formula & symmetry & case & method & remark & magnetic moment [μB per atom] & experiment \\
\hline
CrV3O8 & Cm & - & r2SCAN+U & - & 0.42 & - \\
(100)-oriented Co$_5$Nb surface & Cmmm & 7.1 Å thick & HSE06 & - & 1.26 & - \\
Mn4Fe2AlPb & I4/mmm & - & WC & - & 1.53 & - \\
NiCoO2 & R-3m & - & HSE06 & - & 0.25 & - \\
Cu2ZnTiS4 & P-42m & - & HSEsol & - & 0.00 & - \\
CoGeRhTi & R3m & biaxially strained by +1.6% in the (0001) plane & HSE06 & - & 0.00 & - \\
orthorhombic HoNi2Al5 & Immm, no. 71 & - & revTPSS & 4f moments left out & 0.00 & - \\
CoFeO$_6$Sb & P$\bar{3}$1c & - & r2SCAN+U & - & 0.67 & - \\
S$_5$Sc$_2$ & Immm & - & r2SCAN+rVV10 & - & 0.00 & - \\
Sr2LuS3 & P-3m1 & - & r2SCAN & - & 0.00 & - \\
Bi$_2$Li & Pnnm & - & r2SCAN & - & 0.00 & - \\
Cl$_3$KMn & P4/mbm & - & r2SCAN+U & - & 0.00 & - \\
CoPaS$_4$U & P$\bar{1}$ & - & r2SCAN & - & 0.00 & - \\
Co$_2$CrIn Heusler alloy & - & in the unit cell of TiCo$_2$In & PBEsol & - & 0.79 & unstrained Co2CrIn (L2_1, Fm-3m): saturation moment per atom = 0.295 μB (5 K) \\
ilmenite (FeO$_3$Ti) & - & - & HSE06 & - & 0.80 & - \\
B$_4$Cr$_3$ & Immm & - & SCAN & in its own antiferromagnetic order & 0.00 & - \\
Mn$_3$W$_5$ & P4/mmm & - & PBEsol & - & 0.27 & - \\
HfIr$_2$Mn & Fm$\bar{3}$m & - & OFR2 & - & 1.23 & - \\
Tl2Pb2OsO6 & C2/m & - & r2SCAN & - & 0.18 & - \\
EuLaLiSe$_3$ & C2/m & - & r2SCAN+rVV10 & - & 0.00 & - \\
Te$_4$Zr & P4/mcc & - & r2SCAN+rVV10 & - & 0.00 & - \\
CdMn$_2$O$_6$Ti & R3 & - & r2SCAN+U & - & 0.80 & - \\
MoNW & P4/nmm & - & r2SCAN & - & 0.00 & - \\
Hf6VZn5 & Cmmm & - & r2SCAN & - & 0.00 & - \\